Calculated properties

Formula	Space group	System	Functional	Remark	Result
hexagonal Pd2Ge	P-62m	holes	r2SCAN+SOC	The undoped crystal's own electrons and holes change the coefficient by 10 μV/K or more up to 10²¹ per cm³ at 300 K, up to 10²¹ at 600 K and up to 10²¹ at 900 K, and the second set's often at heavier doping and lower temperature too. Those values hang on the overlap, and on giving electrons and holes the same relaxation time. HSE06 gives these bands no gap	highest power factor over relaxation time (300 K) 0.58 ×10¹⁰ W/(m K² s); highest power factor over relaxation time (600 K) 2.2 ×10¹⁰ W/(m K² s); highest power factor over relaxation time (900 K) 4.5 ×10¹⁰ W/(m K² s)
Cu2HgSiSe4	Pmn21	holes	r2SCAN+SOC	The undoped crystal's own electrons and holes change the coefficient by 10 μV/K or more up to 10¹⁹ per cm³ at 600 K and up to 10²⁰ at 900 K, and the second set's often at heavier doping and lower temperature too. Those values, of which some even have their sign reversed, hang on the gap, and on giving electrons and holes the same relaxation time. r2SCAN usually makes a gap too narrow. HSE06 gives these bands a gap of 1.01 eV	highest power factor over relaxation time (with a coefficient of at least 100 microvolt per K, 300 K) 8.4 ×10¹⁰ W/(m K² s)